Within DFT (r2SCAN), Ca2Eu2P2O (#139) is found to have a ΔH_f of -1.91 eV per atom.

Within DFT (r2SCAN), AuIn2S3Cl (#166) is found to have a V/N of 23.3 Å³ per atom.